Formula & Symmetry & Theory & Resistivity times mean free path along worst axis [×10⁻¹⁶ Ω m²] \\
\hline
Ba$_{3}$SrMg$_{8}$ & P3m1 & DFT-r2SCAN & 63.1 \\